Calculated properties

| crystal | space group | functional | result |
|---|---|---|---|
| orthorhombic TiMo2C2 | Cmc2_1 | PBEsol | volume of the unit cell (Z = 12) 681.0 Å³; volume per atom 11.35 Å³ |
| orthorhombic SnGeO4 | Cmmm | r²SCAN | volume of the unit cell 128.6 Å³; number of formula units Z 2; volume per atom 10.72 Å³ |
| orthorhombic Ni2CuAl5 | Imm2 | EAM (force field) | volume of the unit cell (16 atoms) 237.8 Å³ |
| tetragonal LiTiWSbO8 | P-42_1m | r²SCAN | volume of the unit cell (Z = 2) 263.5 Å³; volume per atom 10.98 Å³ |